First-principles data

Tl2(IO3)3 [P-1], N on O's site, site 2i at 0.47 0.62 0.81 / r²SCAN with HSE06 band edges (remark: further charges may be stable) / transition level ε(+3/+2) measured from the VBM 0.46 eV / transition level ε(+3/+2) measured down from the CBM 2.50 eV / transition level ε(+2/-1) measured from the VBM 1.63 eV / transition level ε(+2/-1) measured down from the CBM 1.33 eV
rock-salt cadmium(II) sulfide [Fm$\bar{3}$m], yttrium dopant on a cadmium site / r²SCAN with HSE06 band edges (remark: Its formation energy is below zero at every Fermi level, so either the crystal takes up this defect in bulk, or a competing phase that would limit it isn't listed) / transition level ε(+1/0) measured from the VBM 1.23 eV / transition level ε(+1/0) measured down from the CBM 0.00 eV
PdGeS3 [C2/m], interstitial H / DD-RSH-CAM / transition level ε(+1/0) measured from the VBM 2.23 eV / transition level ε(+1/0) measured down from the CBM 0.50 eV / transition level ε(0/-1) measured from the VBM 2.24 eV / transition level ε(0/-1) measured down from the CBM 0.50 eV
Na2PtSe2 [Cmc21], interstitial Na / HSE06 / transition level ε(+1/0) measured from the VBM 1.76 eV / transition level ε(+1/0) measured down from the CBM 0.06 eV
β-digallium triselenide, fluorine dopant on a selenium site, Wyckoff site 4a, x = 0.13, y = 0.41, z = 0.36 / HSE06 / transition level ε(+1/-1) measured from the VBM 1.51 eV / transition level ε(+1/-1) measured down from the CBM 0.60 eV
monoclinic Ho2Si4CN6 [P2_1/c], P(C) defect / HSE06 (remark: further charges may be stable; 4f levels left out) / transition level ε(+1/0) measured from the VBM 3.93 eV / transition level ε(+1/0) measured down from the CBM 0.49 eV / transition level ε(0/-1) measured from the VBM 4.02 eV / transition level ε(0/-1) measured down from the CBM 0.40 eV
CaO$_3$Sr$_2$ [P$\bar{3}$m1], hydrogen interstitial / DD-RSH-CAM / transition level ε(+1/-1) measured from the VBM 4.74 eV / transition level ε(+1/-1) measured down from the CBM 1.75 eV
orthorhombic GeS2 [Fdd2], Cl on S's site, site 16b at 0.09 0.27 0.41 / r²SCAN+rVV10 with HSE06 band edges / transition level ε(+1/0) measured from the VBM 1.86 eV / transition level ε(+1/0) measured down from the CBM 1.66 eV / transition level ε(0/-1) measured from the VBM 2.24 eV / transition level ε(0/-1) measured down from the CBM 1.28 eV
SnS$_2$ (tin(IV) sulfide) [Fd$\bar{3}$m], hydrogen interstitial / r²SCAN with HSE06 band edges / transition level ε(+1/0) measured from the VBM 2.03 eV / transition level ε(+1/0) measured down from the CBM 0.04 eV
AgAsMgO$_4$ [I$\bar{4}$], chromium dopant on a magnesium site / HSE06 (remark: further charges may be stable) / transition level ε(+2/+1) measured from the VBM 0.25 eV / transition level ε(+2/+1) measured down from the CBM 3.26 eV / transition level ε(+1/0) measured from the VBM 2.08 eV / transition level ε(+1/0) measured down from the CBM 1.44 eV
CuGeS$_7$Y$_3$ [P6$_3$], hydrogen interstitial / r²SCAN with HSE06 band edges / transition level ε(+1/-1) measured from the VBM 1.52 eV / transition level ε(+1/-1) measured down from the CBM 1.34 eV
AgCuHgSiS4 [I-4], Eu on Hg's site / DD-RSH-CAM / transition level ε(+1/0) measured from the VBM 0.42 eV / transition level ε(+1/0) measured down from the CBM 1.48 eV
NO$_3$PSr$_2$ [Pnma], oxygen self-interstitial / r²SCAN with HSE06 band edges / transition level ε(0/-2) measured from the VBM 2.98 eV / transition level ε(0/-2) measured down from the CBM 2.27 eV
Mg$_6$O$_8$Sn [Fm$\bar{3}$m], aluminum dopant on a tin site / HSE06 (remark: further charges may be stable; The perfect crystal gains by a distortion that a defect or a carrier set off in another calculation, so it is probably unstable at 0 K, and these numbers are for the undistorted form) / transition level ε(0/-1) measured from the VBM 0.82 eV / transition level ε(0/-1) measured down from the CBM 4.75 eV
Ba$_2$O$_{16}$Zr$_7$ [R$\bar{3}$], fluorine dopant on an oxygen site, Wyckoff position 18f (0.01, 0.27, 0.96) / HSE06 (remark: further charges may be stable) / transition level ε(+1/0) measured from the VBM 5.01 eV / transition level ε(+1/0) measured down from the CBM 0.42 eV
BaAl2Te4 [P4/nbm], Al on Te's site / r²SCAN+rVV10 with HSE06 band edges (remark: further charges may be stable) / transition level ε(+1/0) measured from the VBM 1.32 eV / transition level ε(+1/0) measured down from the CBM 0.94 eV / transition level ε(0/-1) measured from the VBM 1.94 eV / transition level ε(0/-1) measured down from the CBM 0.31 eV
Fr$_3$LuO$_8$P$_2$ [P$\bar{3}$m1], chlorine dopant on an oxygen site, Wyckoff position 2d (1/3, 2/3, 0.87) / r²SCAN with HSE06 band edges / transition level ε(+1/0) measured from the VBM 3.72 eV / transition level ε(+1/0) measured down from the CBM 2.36 eV / transition level ε(0/-1) measured from the VBM 3.89 eV / transition level ε(0/-1) measured down from the CBM 2.19 eV
Y$_2$(CN$_2$)$_3$ (yttrium cyanamide) [R$\bar{3}$c], hydrogen interstitial / HSE06 / transition level ε(+1/-1) measured from the VBM 3.07 eV / transition level ε(+1/-1) measured down from the CBM 2.15 eV
ferroelectric orthorhombic zirconium oxide, calcium dopant on a zirconium site / r²SCAN with HSE06 band edges (remark: further charges may be stable) / transition level ε(0/-1) measured from the VBM 0.98 eV / transition level ε(0/-1) measured down from the CBM 4.51 eV / transition level ε(-1/-2) measured from the VBM 1.02 eV / transition level ε(-1/-2) measured down from the CBM 4.48 eV
chalcopyrite silver aluminium telluride, aluminum-site vacancy / HSE06 / transition level ε(0/-1) measured from the VBM 0.73 eV / transition level ε(0/-1) measured down from the CBM 1.38 eV / transition level ε(-1/-2) measured from the VBM 0.74 eV / transition level ε(-1/-2) measured down from the CBM 1.37 eV / transition level ε(-2/-3) measured from the VBM 1.20 eV / transition level ε(-2/-3) measured down from the CBM 0.91 eV
beta-magnesium molybdate [C2/m], niobium dopant on a molybdenum site, 4i site at (0.27, 0, 0.91) / DD-RSH-CAM / transition level ε(0/-1) measured from the VBM 2.93 eV / transition level ε(0/-1) measured down from the CBM 4.26 eV
BaF$_7$GaZn [P2$_1$/c], fluorine-site vacancy, 4e (0.02, 0.52, 0.73) / HSE06 (remark: further charges may be stable) / transition level ε(+1/-1) measured from the VBM 5.44 eV / transition level ε(+1/-1) measured down from the CBM 1.97 eV
BiZn2VO6 [P-1], interstitial H / HSE06 / transition level ε(+1/0) measured from the VBM 2.92 eV / transition level ε(+1/0) measured down from the CBM 1.12 eV
α-gallium(III) nitride, strontium dopant on a gallium site / HSE06 / transition level ε(+1/0) measured from the VBM 0.11 eV / transition level ε(+1/0) measured down from the CBM 3.08 eV / transition level ε(0/-1) measured from the VBM 0.96 eV / transition level ε(0/-1) measured down from the CBM 2.24 eV
Ag$_2$GaInS$_4$ [I$\bar{4}$], chromium dopant on a gallium site / HSE06 / transition level ε(+1/0) measured from the VBM 0.37 eV / transition level ε(+1/0) measured down from the CBM 1.46 eV / transition level ε(0/-1) measured from the VBM 1.39 eV / transition level ε(0/-1) measured down from the CBM 0.44 eV
Ca4Ta2O9 [P21/c], O vacancy, site 4e at 0.2 0.7 0.63 / r²SCAN with HSE06 band edges / transition level ε(+2/+1) measured from the VBM 3.77 eV / transition level ε(+2/+1) measured down from the CBM 1.81 eV / transition level ε(+1/0) measured from the VBM 4.49 eV / transition level ε(+1/0) measured down from the CBM 1.09 eV / transition level ε(0/-1) measured from the VBM 5.22 eV / transition level ε(0/-1) measured down from the CBM 0.36 eV
TbPO$_4$ (terbium orthophosphate) [I4$_1$/amd], oxygen self-interstitial / HSE06 (remark: further charges may be stable; 4f levels left out) / transition level ε(+1/0) measured from the VBM 0.95 eV / transition level ε(+1/0) measured down from the CBM 6.93 eV / transition level ε(0/-2) measured from the VBM 3.91 eV / transition level ε(0/-2) measured down from the CBM 3.97 eV
PtAs2 [Pa-3], Se on As's site / r²SCAN with HSE06 band edges (remark: further charges may be stable) / transition level ε(+1/0) measured from the VBM 0.61 eV / transition level ε(+1/0) measured down from the CBM 0.00 eV
chalcopyrite zinc tin diphosphide, lithium dopant on a zinc site / DD-RSH-CAM / transition level ε(0/-1) measured from the VBM 0.04 eV / transition level ε(0/-1) measured down from the CBM 1.71 eV
DyBi2O4I [P4/mmm], Bi on Dy's site / DD-RSH-CAM (remark: further charges may be stable; 4f levels left out) / transition level ε(+2/+1) measured from the VBM 0.05 eV / transition level ε(+2/+1) measured down from the CBM 2.55 eV / transition level ε(+1/0) measured from the VBM 0.05 eV / transition level ε(+1/0) measured down from the CBM 2.54 eV
AgAlCd$_2$O$_4$ [I$\bar{4}$2m], silicon dopant on an aluminum site / HSE06 / transition level ε(+1/0) measured from the VBM 1.34 eV / transition level ε(+1/0) measured down from the CBM 0.02 eV
beta-trisilicon tetranitride, aluminum dopant on a silicon site / DD-RSH-CAM (remark: further charges may be stable) / transition level ε(0/-1) measured from the VBM 1.41 eV / transition level ε(0/-1) measured down from the CBM 5.50 eV